Hf2Rh6B (Fm-3m) / r²SCAN / states at the Fermi level 0.61 per eV per atom
tetragonal TaPt (P4/mmm) / r²SCAN / states at the Fermi level 0.50 per eV per atom
LaPt2SnSb (P4/nmm) / r²SCAN / states at the Fermi level 0.37 per eV per atom
fcc cobalt metal / r²SCAN / states at the Fermi level 0.62 per eV per atom
cubic CrRh$_3$S$_4$ (P$\bar{4}$3m) / r²SCAN / states at the Fermi level 0.58 per eV per atom
cubic PdSnBi (F$\bar{4}$3m) / r²SCAN+rVV10 / states at the Fermi level 0.63 per eV per atom
tetragonal RuAu$_2$Zn$_5$ (I4/mmm) / r²SCAN / states at the Fermi level 0.31 per eV per atom
tetragonal TaMo$_6$ (I4/mmm) / r²SCAN / states at the Fermi level 0.39 per eV per atom
trigonal LaRhPdSn (P$\bar{3}$m1) / r²SCAN / states at the Fermi level 0.63 per eV per atom
Sr2ZnIn (P4/mmm) / r²SCAN / states at the Fermi level 0.63 per eV per atom
orthorhombic Zr$_3$Pt (Cmcm) / r²SCAN / states at the Fermi level 0.99 per eV per atom
cubic Fe$_2$Pd (Fd$\bar{3}$m) / r²SCAN / states at the Fermi level 0.48 per eV per atom
triclinic Ni$_5$Cu$_3$Zn$_3$ (P1) / r²SCAN / states at the Fermi level 0.56 per eV per atom
hexagonal TiWRh$_6$ (P$\bar{6}$m2) / r²SCAN / states at the Fermi level 0.63 per eV per atom
tetragonal Fe$_5$Zn$_2$Ga (I4/mmm) / r²SCAN / states at the Fermi level 0.43 per eV per atom
monoclinic Ba$_5$RhAg$_2$ (C2/c) / r²SCAN / states at the Fermi level 0.74 per eV per atom
La4InGa3 (R-3m) / r²SCAN / states at the Fermi level 0.47 per eV per atom
tetragonal UFeGeN (P4/nmm) / r²SCAN / states at the Fermi level 0.80 per eV per atom
monoclinic Ag$_5$In$_2$Ga$_2$ (C2/m) / r²SCAN / states at the Fermi level 0.30 per eV per atom
orthorhombic Sc$_3$WB$_7$ (Cmcm) / r²SCAN / states at the Fermi level 0.11 per eV per atom
monoclinic Rh$_2$PdSn$_4$ (C2/m) / r²SCAN / states at the Fermi level 0.32 per eV per atom
tetragonal Mn$_4$Pd$_{15}$Au (P4/mmm) / r²SCAN / states at the Fermi level 0.85 per eV per atom
tetragonal Sr$_2$AgIn$_3$Al$_4$ (P$\bar{4}$m2) / r²SCAN / states at the Fermi level 0.24 per eV per atom
spinel CuRh$_2$Se$_4$ / r²SCAN / states at the Fermi level 0.75 per eV per atom
V5Mo4Cr (P4/mmm) / r²SCAN / states at the Fermi level 0.75 per eV per atom
orthorhombic Hf$_3$V$_2$Al$_6$ (Pmmn) / r²SCAN / states at the Fermi level 0.47 per eV per atom
CaAgAu2 (Pmmn) / r²SCAN / states at the Fermi level 0.28 per eV per atom
tetragonal Li$_2$NiPdCd$_2$In$_2$ (P$\bar{4}$m2) / r²SCAN / states at the Fermi level 0.32 per eV per atom
B2 PdCu (Pm$\bar{3}$m) / r²SCAN / states at the Fermi level 0.55 per eV per atom
orthorhombic Nb$_{12}$IrAl$_3$ (Pmmm) / r²SCAN / states at the Fermi level 0.97 per eV per atom
Zr2PtGa (P21/m) / r²SCAN / states at the Fermi level 0.85 per eV per atom
monoclinic Ti$_4$GeSb$_7$ (Pm) / r²SCAN / states at the Fermi level 0.36 per eV per atom